According to r²SCAN, CuLi<sub>2</sub>F<sub>4</sub> (P4<sub>1</sub>22, no. 91) has a cell volume V (Z = 4) of 287.8 Å³ and a volume per atom of 10.28 Å³. At the r²SCAN+rVV10 level, NdFrSe<sub>2</sub> (R-3m, no. 166) shows a volume of the unit cell (hexagonal axes, 12 atoms) of 420.0 Å³. At the SevenNet-0 (machine-learned potential) level, Zn<sub>6</sub>YKP<sub>5</sub> (I4mm, no. 107) shows a unit cell volume (Z = 2) of 519.6 Å³. At the GGA-PBEsol level, InGa2AlP4 (P-42m) shows a unit-cell volume of 171.1 Å³ and a number of formula units Z of 1. According to r²SCAN, CoZn2Si (P21) has a volume of the conventional unit cell (Z = 4) of 203.0 Å³ and a volume per atom of 12.69 Å³. According to r²SCAN, SrBa<sub>2</sub>O<sub>3</sub> (Immm, no. 71) has a volume of the unit cell of 238.9 Å³ and a number of atoms in the cell of 12. At the r²SCAN level, VCaC (P4/nmm, no. 129) shows a volume of the unit cell of 1609 Å³ and a number of atoms in the cell of 78. According to r²SCAN, Tl<sub>6</sub>Si<sub>2</sub>O<sub>7</sub> (P-3, no. 147) has a conventional cell volume of 651.6 Å³, a number of atoms in the cell of 30 and a volume per atom of 21.72 Å³. At the GGA-PBEsol level, Al<sub>3</sub>InP<sub>2</sub>Sb<sub>2</sub> (Cm, no. 8) shows a volume of the conventional unit cell (16 atoms) of 410.4 Å³. At the r²SCAN+rVV10 level, PtCo<sub>8</sub> (I4/mmm, no. 139) shows a unit-cell volume (Z = 2) of 203.4 Å³. According to PET-OMat-S (machine-learned potential), Sn<sub>3</sub>GeSi (R3m, no. 160) has a unit cell volume (hexagonal axes) of 914.0 Å³ and a number of formula units Z of 6. According to SCAN+rVV10, RuMn<sub>4</sub>Nb<sub>5</sub> (P4/mmm, no. 123) has a volume of the unit cell (Z = 1) of 143.6 Å³. At the GGA-PBEsol level, Ni<sub>2</sub>ZrSc<sub>3</sub> (P4/mmm, no. 123) shows a conventional cell volume of 106.0 Å³ and a number of formula units Z of 1. At the GGA-PBEsol level, CoReTi<sub>4</sub> (Cmmm, no. 65) shows a volume of the conventional unit cell of 174.7 Å³ and a number of formula units Z of 2. At the r²SCAN level, In<sub>2</sub>Rh<sub>4</sub>LaCa (P-6m2, no. 187) shows a volume of the unit cell (8 atoms) of 163.3 Å³. According to rev-vdW-DF2, Al<sub>6</sub>Te<sub>2</sub>Se<sub>3</sub>S (P3m1, no. 156) has a volume of the unit cell of 317.5 Å³ and a number of formula units Z of 1. At the SevenNet-0+D3(BJ) (machine-learned potential) level, Bi<sub>2</sub>Sb<sub>4</sub>Se<sub>2</sub>Te<sub>7</sub> (Cm, no. 8) shows a cell volume of 927.3 Å³ and a number of atoms in the cell of 30. At the r²SCAN level, LaAuGe2 (P21/m) shows a unit cell volume (8 atoms) of 177.7 Å³. At the r²SCAN level, HgPb<sub>3</sub>Te<sub>4</sub> (R3m, no. 160) shows a cell volume (hexagonal axes, 24 atoms) of 1047 Å³. According to GGA-PBEsol, InAs (Pa-3, no. 205) has a cell volume (Z = 8) of 409.8 Å³. According to r²SCAN, Ge<sub>3</sub>N<sub>4</sub> (P-43m, no. 215) has a conventional cell volume of 81.69 Å³ and a number of atoms in the cell of 7. According to GGA-PBEsol, Ti2VCN2 (C2/m) has a cell volume of 220.6 Å³, a number of formula units Z of 4 and a volume per atom of 9.191 Å³. According to GGA-PBEsol, orthorhombic PbCsBr<sub>3</sub> has a volume of the conventional unit cell of 734.1 Å³ and a number of atoms in the cell of 20. At the r²SCAN level, ThSc<sub>2</sub>N<sub>3</sub> (P-3m1, no. 164) shows a volume of the conventional unit cell (Z = 1) of 79.86 Å³. At the HSE level, SSe2 (P41212) shows a conventional cell volume (12 atoms) of 323.3 Å³. According to r²SCAN, IrNa<sub>2</sub>Rb<sub>2</sub>O<sub>4</sub> (P2<sub>1</sub>/c, no. 14) has a unit cell volume of 607.0 Å³ and a number of atoms in the cell of 36. At the HSEsol level, CsEr3Se5 (Pnma) shows a volume of the conventional unit cell of 1075 Å³, a number of atoms in the cell of 36 and a volume per atom of 29.86 Å³. According to HSE, Sc<sub>6</sub>P<sub>3</sub>TeSe<sub>2</sub> (C2/m, no. 12) has a unit cell volume (Z = 2) of 484.4 Å³. At the r²SCAN level, KInAu2I4 (I222) shows a cell volume V (16 atoms) of 626.2 Å³. According to r²SCAN, Pd<sub>5</sub>Ni<sub>2</sub>Se<sub>4</sub> (P2<sub>1</sub>2<sub>1</sub>2, no. 18) has a cell volume V of 365.6 Å³, a number of formula units Z of 2 and a volume per atom of 16.62 Å³. At the PBE+D3(BJ) level, Sb<sub>4</sub>SeTe<sub>5</sub> (P1, no. 1) (remark: doubtful: it relaxed to a cell whose proportions differ from the given one's by over 8%) shows a volume of the conventional unit cell of 305.9 Å³ and a number of formula units Z of 1. According to GGA-PBE, Zr<sub>4</sub>CN<sub>3</sub> (Cmmm, no. 65) has a unit-cell volume (16 atoms) of 198.0 Å³.